Calculated properties

Q: What does r2SCAN+rVV10 give for Sr4InSnN2 in Amm2?
A: The shear modulus of elasticity is 28.7 GPa, the Young's modulus E is 71.0 GPa, the Poisson's ratio ν is 0.24, the mass density is 5.02 g/cm3, the incompressibility K is 44.8 GPa and the Ranganathan–Ostoja-Starzewski anisotropy index is 0.23.

Q: What does PET-MAD-S 1.6 (machine-learned potential) give for A15 Cr3Pt in Pm-3n (at a pressure of 3 GPa)?
A: The lowest zone-center optical phonon frequency (negative if imaginary) is 36.11 cm^-1.

Task: estimate the r2SCAN with HSE06 band edges result for Si at the B position (SiB) in Y(BH4)3 in Fm-3c.
Answer: ε(+/0) − E_v 4.71 eV, E_c − ε(+/0) 1.18 eV, ε(0/-) − E_v 5.08 eV and E_c − ε(0/-) 0.81 eV

Q: What does r2SCAN+rVV10 give for LaGa2P3 in Pc?
A: The mass density is 4.56 g/cm3, the energy above the lowest-energy combination of other phases is 63 meV per atom, the cohesive energy is 4.37 eV atom⁻¹ and the N(E_F) is 0.03 per eV per atom.

Q: What does r2SCAN+rVV10 give for Ni2FeTe6 in C2/m?
A: The magnetization M is 0.00 μ_B/atom.

Q: What does r2SCAN give for Mg2RhGe in P63/mmc?
A: The bare intraband plasma frequency ħω_p is 5.14 eV, the lowest bare plasma energy over all polarisations is 1.53 eV, the lowest plasmon energy ħω_pl is 15.60 eV, the localised surface plasmon Q factor (−ε_1/ε_2) for 633 nm light is 0.07 and the percentage of solar radiation absorbed by an opaque slab is 44 %.

Task: estimate the r2SCAN result for ScMgCu4Zn2 in P4/mmm.
Answer: bare intraband plasma frequency ħω_p 5.96 eV, lowest plasmon energy ħω_pl 13.22 eV, localised surface plasmon Q factor (−ε_1/ε_2) for 633 nm light 0.89, percentage of solar radiation absorbed by an opaque slab 31 %, VLT (10 nm film) 35 % and width of the hyperbolic region 0.00 eV

Task: estimate the r2SCAN+rVV10 result for TiNb2Se6 in C2/m.
Answer: bulk resistivity times mean free path along the axis where the product is largest 84.8 ×10⁻¹⁶ Ω m²

Task: estimate the HSE06 result for RhSn4S8 in R-3m.
Answer: calculated spin-resolved band gap (one channel) 1.20 eV

Q: What does DD-RSH-CAM give for ordered AlP0.75Sb0.25 in P-4m2?
A: The calculated smallest direct gap is 1.527 eV.

Q: What does r2SCAN give for TbPS in Pnma?
A: The root-mean-square displacement of Tb along one axis at 298 K is 0.073 Å, the root-mean-square displacement of P along one axis at 298 K is 0.082 Å and the root-mean-square displacement of S along one axis at 298 K is 0.074 Å.

Task: estimate the r2SCAN result for ZnBeTe2 in Pna21.
Answer: average volume per atom 25.4 Å³/atom

Task: estimate the r2SCAN result for Y2PdAl3 in P63/mmc.
Answer: mean Bader basin volume V_Bader of Y 16.6 Å3, mean Bader basin volume V_Bader of Pd 28.3 Å3 and mean Bader basin volume V_Bader of Al 18.6 Å3

Task: estimate the r2SCAN+U result for Ba6Zn2MnHfMo2O18 in Immm.
Answer: formation energy per atom -2.73 eV atom⁻¹

Q: What does r2SCAN+rVV10 with HSE06 band edges give for a film of cubic silicon(100) on cubic lead selenide (100)?
A: The valence band step from PbSe to Si is -0.29 eV.

Task: estimate the r2SCAN result for Hf2ZrIr2CuAl3 in Amm2.
Answer: minimum Cu–Al interatomic distance 2.49 Å, minimum Ir–Al interatomic distance 2.69 Å, minimum Hf–Ir interatomic distance 2.76 Å and minimum Zr–Ir interatomic distance 2.79 Å

Task: estimate the r2SCAN shifted to the HSE06 gap+SOC result for Cs2NaTlI4 in P2/m.
Answer: threshold energy for direct absorption of 1 per micrometer 3.81 eV, calculated onset energy in excess of the band gap E_g 0.14 eV, threshold energy for direct absorption of 10 per micrometer 4.05 eV, absorption coefficient at 589 nm from direct transitions 0.00 per μm and theoretical maximum power conversion efficiency of a 0.5 μm thick solar cell from direct absorption 0.2 %

Q: What does r2SCAN+rVV10 give for YHBrCl in R3m?
A: The energy cost of exfoliation per unit area (ΔE_exf) is 13.2 meV Å⁻², the layer exfoliation energy (ΔE_exf) is 41 meV per atom, the vacuum level shift ΔE_vac across the layer is 0.05 eV, the monolayer thickness t (top to bottom atomic plane) is 3.66 Å and the layer strain upon isolation from the bulk is 0.0 %.

Task: estimate the r2SCAN result for La3Cd/amorphous silica (remark: a learned potential made the glass).
Answer: WF_eff 3.14 eV and metal work function after separation from the dielectric 2.75 eV

Q: What does r2SCAN with HSE06 band edges give for a missing O atom (VO) in delafossite LaCuO2 (remark: further charges may be stable)?
A: The E_ZPL (electron capture, initial charge +1) is 1.96 eV, the reorganization energy for electron capture by the q = +1 defect is 0.79 eV, the mean phonon energy of the q → q − 1 electron-capture transition with q = +1 is 29 meV, the classical activation energy for non-radiative electron capture by a centre of charge +1 is 0.44 eV, the emission maximum assuming radiative electron capture by a center of charge +1 is 1.17 eV and the emission bandwidth at room temperature for electron capture by a center of charge +1 is 0.50 eV.

Q: What does PBEsol give for WIr in I41/amd?
A: The calculated VBM–CBM gap is 0.00 eV.

Task: estimate the r2SCAN with HSE06 band edges result for Zr at the Bi position (ZrBi) in Bi10O12(SeO4)3 in C2 (Wyckoff 4c, x = 0.08, y = 0.5, z = 0.59).
Answer: ε(+/-) − E_v 2.03 eV and E_c − ε(+/-) 1.88 eV

Q: What does r2SCAN give for dilute O at the C position (OC) in Cr2GaC in P63/mmc (remark: with a chemical potential of -0.15 eV for the replaced atom)?
A: The solution energy relative to the elemental solute is -2.44 eV.

Q: What does r2SCAN give for Co at the Fe position (CoFe) in Fe2MnSnN in P4/mmm (1 out of 12)?
A: The N(E) within ~0.4 eV of E_F is 0.668 states/eV per atom, the spin polarization ratio near the Fermi energy is -50.61 %, the net μ_spin per cell is 46.62 Bohr magnetons and the largest atomic spin magnetic moment is 3.195 Bohr magnetons.